Simulation summary

La₃SbSe₆(111) surface in Cmc2₁, No. 36, top layer Sb, then 2 Se, from the bulk band edges / r2SCAN+rVV10 / surface electron affinity 3.85 eV
Cu₂InGaO₄(101̄0) surface in P3̄m1, No. 164, top layer CuO₂, then InGa, from the bulk band edges / r2SCAN meta-GGA / surface electron affinity 4.27 eV
antifluorite dimagnesium silicide(111) surface, film thickness 7.3 Å / HSE06@PBE / surface electron affinity 2.47 eV
ReTe2 in P-1, sheet, 1 layer / DFT-LDA / surface electron affinity 3.86 eV
CaMnF₆(010) surface in C2/m, No. 12, film thickness 8.6 Å / DFT (PBEsol) / surface electron affinity 6.43 eV
SrBi₂O₄(0001) surface in R3̄m, No. 166, top layer BiO, then O, from the bulk band edges / HSE06 hybrid DFT / surface electron affinity 1.75 eV
BaGa₂As₂(100) surface in P2₁/c, No. 14, top layer Ba, then As, from the bulk band edges / HSE06 hybrid DFT / surface electron affinity 1.18 eV
LiClO₄·3H₂O(101̄0) surface in P6₃mc, No. 186, top layer half a plane of Li, then 2 H, from the bulk band edges / HSE06 hybrid DFT / surface electron affinity 1.05 eV
Ba₂CaCu₂HgO₆ (Hg1212) in P4/mmm, No. 123, (001) slab, top layer Hg, then O, from the bulk band edges / HSE06 hybrid DFT / surface electron affinity 3.52 eV
La₃NPBi(010) surface in P2₁/m, No. 11, film thickness 4.3 Å / optPBE-vdW / surface electron affinity 2.85 eV
CaZr(AsO₄)₂(332) surface in I4̄m2, No. 119, top layer O, then O and 2 O, from the bulk band edges / HSE06 hybrid DFT / surface electron affinity 2.58 eV
TlCdSb, slab cut parallel to the (010) plane, t ≈ 10 Å, outermost Tl atoms replaced with Na / DFT (PBEsol) / electron affinity 3.42 eV
BaFe₂(P₂O₇)₂(100) surface in P1̄, No. 2, top layer O, then half a plane of Ba and P, from the bulk band edges / HSE06 hybrid DFT / surface electron affinity 4.73 eV
SnPtS₂Te₂(010) surface in Imm2, No. 44, film thickness 7.8 Å / WC / surface electron affinity 4.78 eV
GdMoO₄Cl(001) surface in C2/m, No. 12, top layer Cl, then Gd, 2 O, O and Mo, from the bulk band edges / r2SCAN meta-GGA / surface electron affinity 5.65 eV
SrO (strontia), slab cut parallel to the (101̄1) plane, t ≈ 15 Å, outermost O atoms replaced with Se / HSE12 / electron affinity 5.14 eV